First-principles data

When P21/m TaSe3(10-1) on Fm-3m Rb2TeCl6(111) is calculated with r2SCAN+rVV10 with HSE06 band edges (remark: this method failed a lab check: a barrier's change between two metals on one substrate), the n-type Schottky barrier is 1.77 eV and the p-type Schottky barrier is 1.31 eV.
When Sc3TlN (Pm-3m) is calculated with DFT-r2SCAN, the RMS Fermi velocity vF,rms is 3.54 10⁵ m/s.
We ran PBEsol+DMFT on Ti3NbPt2 (P4/mmm) and found that its calculated electronic band gap is 0.00 eV.
We ran DFT-r2SCAN on Zn2VN3 (Cmc21) and found that its static εr is 16.2.
When Ba8AgN2 (C2/m) is calculated with r2SCAN+rVV10, the shear modulus is 3.2 GPa, the E-modulus is 8.3 GPa, the negative ratio of transverse to axial strain is 0.31, the density is 3.56 g/cm3, the hydrostatic bulk modulus is 7.2 GPa and the universal anisotropy is 1.9.
We ran r2SCAN with spin–orbit coupling on electrons in Al2Si4O10(O2) (P-1) (remark: The electrons are so heavy that they may hop rather than move in bands, which the calculation assumes) and found that its 900 K Seebeck coefficient when doped to 1e+18 carriers per cubic centimeter is -761 uV/K, its 900 K Seebeck coefficient when doped to 1e+19 carriers per cubic centimeter is -563 uV/K, its 900 K Seebeck coefficient when doped to 1e+20 carriers per cubic centimeter is -363 uV/K and its 900 K Seebeck coefficient when doped to 1e+21 carriers per cubic centimeter is -158 uV/K.
When C5H8Cl8V2O5 (P2_1/c) (constrained to the C5H8Cl8Nb2O5 lattice) is calculated with DD-r2SCANH, the calculated smallest direct gap is 3.211 eV.
When Li3MnNp3Se8 (R-3m) is calculated with DFT-r2SCAN, the cell volume per atom is 24.6 Å^3/atom.
We ran r2SCAN+rVV10 on CaOsBr6 (C2/m) and found that its electric field gradient (EFG) Vzz at calcium nuclei is -1.99 ×10²¹ V/m², its ηQ(Ca) is 0.09, its Ca quadrupolar coupling magnitude is 1.96 MHz and its highest Ca NQR frequency is 0.420 MHz.
When KPaV2O8 (P-3m1) is calculated with DFT-r2SCAN, the shear modulus is 16.8 GPa, the E-modulus is 42.4 GPa, the negative ratio of transverse to axial strain is 0.26, the density is 3.83 g/cm3, the hydrostatic bulk modulus is 25.2 GPa and the universal anisotropy is 2.0.
We ran DFT-r2SCAN on BaSrYTaO6 (R3) and found that its density is 6.70 g/cm3, its E_compound − E_competing phases is 15 meV atom⁻¹ and its cohesion energy is 6.75 eV per atom.
We ran r2SCAN+SOC on a (100)-oriented ZrTa2WC4 surface (I-4m2) (4.5 Å thin film) and found that its work function Φ is 3.09 eV.
When CdZnGe2As4 (I-4) is calculated with GW (G₀W₀@r2SCAN), the calculated smallest valence-to-conduction band separation at the same k-point is 0.63 eV, the Z(VBM) is 0.74, the quasi-particle pole strength at the conduction band bottom is 0.75, the calculated electronic band gap Eg with SOC included is 0.55 eV and the calculated smallest same-k valence-to-conduction gap with SOC is 0.55 eV.
When Zn2(SO3)(SO4) (P-1) is calculated with DFT-r2SCAN, the stiffness matrix element C44 is 36.0 GPa, the stiffness matrix element C55 is 35.9 GPa, the stiffness matrix element C66 is 25.4 GPa, the stiffness matrix element C14 is 2.7 GPa, the stiffness matrix element C15 is 4.0 GPa and the stiffness matrix element C16 is -11.8 GPa.
When Cs2MoOBr5 (I4mm) (ε_biax = +1.5% in the (001) plane) is calculated with PBEsol+U, the maximum site-projected spin moment is 0.968 μ_B.
We ran DFT-r2SCAN on the neutral niobium vacancy (V_Nb) (next to 12 Co and 4 Nb) in TiNb3Co8 (P3m1) (36-atom host supercell) (remark: doubtful) and found that its mean outward displacement of first-shell atoms from the defect site is -0.048 angstrom and its largest host-atom relaxation distance is 0.228 angstrom.